Calculated properties

HSE03 predicts that LaCoPtSi2 [P4/nmm] has a magnetic moment of 0.16 μ_B/atom. r2SCAN+rVV10 predicts that C7H7Br2N [P21/c, monoclinic] has an E_hull of 240 meV atom⁻¹, an energy of cohesion of 4.63 eV per atom and a density ρ of 2.23 g/cm3.